Ba$_{8}$ORh$_{3}$ (R-3m, No. 166); r2SCAN+rVV10; bulk modulus: 15 GPa
HfTi3C4 (Pm-3m); DFT-r2SCAN; density: 7.12 g/cm³; energy above competing phases: 54 meV/atom; cohesive energy: 7.31 eV/atom; states at Fermi level: 0.11 per eV per atom
CuO$_{8}$RbSe$_{2}$ (C2/m, No. 12); DFT-HSE06; theoretical least direct gap: 2.30 eV; theoretical band gap with spin-orbit coupling: 2.05 eV
BaFGaGe (P4/nmm, No. 129); DFT-HSE06; volume: 22.3 Å³/atom
AgCl$_{9}$K$_{3}$Ni$_{2}$ (P-3m1, No. 164); r2SCAN+U; volume: 23.6 Å³/atom
NaO$_{6}$TaTe (P-31c, No. 163); DFT-r2SCAN; distance to the next valence band: 0.00 eV
ZrTiCu (P4/mmm); SevenNet-l3i5 (machine-learned potential); elastic constant C44: 47.79 GPa; Poisson's ratio (Hill average): 0.368; longitudinal speed of sound in a polycrystal: 5.039 km/s; transverse speed of sound in a polycrystal: 2.300 km/s; elastic Debye temperature: 297.4 K
ScFeGeTe (P3m1); DFT-r2SCAN; bulk modulus: 61 GPa